Simulation summary

As2SSe2 (C2/m) | r²SCAN+D3(BJ) | lowest ω_opt(Γ) (< 0 if imaginary): 42.81 cm-1
Cs3Ag3Sb2 (R-3m) | DFT (PBEsol) | lowest ω_opt(Γ) (< 0 if imaginary): 25.50 cm-1 | relative permittivity εr (electronic contribution, averaged over directions): 7.728 | mean long-wavelength refractive index: 2.780
MoRh2Al (P4/mmm) | PET-OMAD-S (machine-learned potential) | lowest ω_opt(Γ) (< 0 if imaginary): 140.5 cm-1
NbCuAg (P63/mmc) | MACE-MPA-0 (machine-learned potential) | lowest ω_opt(Γ) (< 0 if imaginary): 51.22 cm-1
Hg2Zn3S2Te3 (R3m), +0.5% biaxial strain in the (10-10) plane | Stillinger-Weber (force field) | lowest ω_opt(Γ) (< 0 if imaginary): 29.50 cm-1
Mo3SSe5 (P3m1) | rVV10 | lowest ω_opt(Γ) (< 0 if imaginary): 18.34 cm-1
rubidium bisulfide (P21/m), +1.5% biaxial strain in the (010) plane | DFT (PBEsol) | lowest ω_opt(Γ) (< 0 if imaginary): 30.58 cm-1 | relative permittivity εr (electronic contribution, averaged over directions): 2.887 | mean long-wavelength refractive index: 1.699
Ag2CuAsTe4 (I-4), -1% biaxial strain in the (110) plane | DFT (PBEsol) | lowest ω_opt(Γ) (< 0 if imaginary): 24.59 cm-1
beryllium monoxide (Pm-3n) | PET-OMat-S (machine-learned potential) | lowest ω_opt(Γ) (< 0 if imaginary): 330.3 cm-1 | orientation-averaged phonon thermal conductivity at 300 K: 64.33 W/(m·K) | Tr(κL)/3 at 300 K with zero isotopic mass variance: 64.48 W/(m·K); vs observed: BeO (P63mc): thermal conductivity = 250 W/(m K) (substrate)
ZrZnCoAl (F-43m) | HISS | lowest ω_opt(Γ) (< 0 if imaginary): 135.7 cm-1
Ba2La4SO7 (R3m), +1.5% biaxial strain in the (0001) plane | DFT (PBEsol) | lowest ω_opt(Γ) (< 0 if imaginary): 51.23 cm-1
ZrRuZn (P-62m) | DFT (PBEsol) | lowest ω_opt(Γ) (< 0 if imaginary): 67.36 cm-1 | ρab (phonon-limited, 300 K): 110.3 μΩ cm | c-axis electron-phonon resistivity at 300 K: 68.81 μΩ cm | EPC constant λ: 0.910 | mean free path of electrons at 300 K: 2.092 nm
CoFeO3 (R3c), on the lattice of TiFeO3 | DFT (PBEsol) | lowest ω_opt(Γ) (< 0 if imaginary): 162.1 cm-1
Nb8Ag (I4/mmm) | DFT (PBEsol) | lowest ω_opt(Γ) (< 0 if imaginary): 105.8 cm-1
MoRh2Al3 (P4/mmm) | PET-MAD-S 1.6 (machine-learned potential) | lowest ω_opt(Γ) (< 0 if imaginary): 113.4 cm-1
CaCrF6 (R-3) | r2SCAN meta-GGA | lowest ω_opt(Γ) (< 0 if imaginary): 99.19 cm-1
PtNi5 (Cmmm), on the lattice of CoNi5 | EAM (force field) | lowest ω_opt(Γ) (< 0 if imaginary): 137.8 cm-1
Mo2SSe2Te (P3m1) | DFT-LDA | lowest ω_opt(Γ) (< 0 if imaginary): 30.01 cm-1
TaZnTl2 (P4/mmm) | BEEF-vdW | lowest ω_opt(Γ) (< 0 if imaginary): 46.70 cm-1
ZrRuAl2 (Cmcm) | PET-OMat-S (machine-learned potential) | lowest ω_opt(Γ) (< 0 if imaginary): 85.58 cm-1
ordered Sn0.5Ge0.5 (P3m1), at 3 GPa | HSE06 hybrid DFT | lowest ω_opt(Γ) (< 0 if imaginary): 34.97 cm-1
In2B5N4As3 (Cm) | DFT (PBEsol) | lowest ω_opt(Γ) (< 0 if imaginary): 33.93 cm-1
Nb3Al5 (Pmmm) | DFT (PBEsol) | lowest ω_opt(Γ) (< 0 if imaginary): 142.9 cm-1 | EPC constant λ: 0.485 | mean free path of electrons at 300 K: 5.807 nm
aluminum orthoarsenate (Cmmm) | DFT (PBEsol) | lowest ω_opt(Γ) (< 0 if imaginary): 165.7 cm-1 | relative permittivity εr (electronic contribution, averaged over directions): 4.095 | mean long-wavelength refractive index: 2.024; vs observed: AlAsO4 (trigonal, P3121): refractive index = 1.596 (at 589.6 nm)
BaAuSeF (P4/nmm) | vdW-DF3-opt1 | lowest ω_opt(Γ) (< 0 if imaginary): -60.23 cm-1
AlZr6Sn (P-6m2) | PET-OMAD-S (machine-learned potential) | lowest ω_opt(Γ) (< 0 if imaginary): 85.64 cm-1
3R-NbSe2 (R3m), +0.5% biaxial strain in the (0001) plane | rVV10 | lowest ω_opt(Γ) (< 0 if imaginary): 122.1 cm-1
LiCu2BiS4 (I-42m), +1.5% biaxial strain in the (001) plane | PET-MAD-S 1.6 (machine-learned potential) | lowest ω_opt(Γ) (< 0 if imaginary): 76.04 cm-1
Ca2RhLiN (P4/mmm) | DFT (PBEsol) | lowest ω_opt(Γ) (< 0 if imaginary): 58.48 cm-1
hexagonal dicobalt germanide (P63/mmc) | HSE06 hybrid DFT | lowest ω_opt(Γ) (< 0 if imaginary): 83.09 cm-1
Ir2AuZn3 (Cmmm) | DFT (PBEsol) | lowest ω_opt(Γ) (< 0 if imaginary): 63.63 cm-1
TaPd2Pt (P4/mmm) | r2SCAN meta-GGA | lowest ω_opt(Γ) (< 0 if imaginary): 103.6 cm-1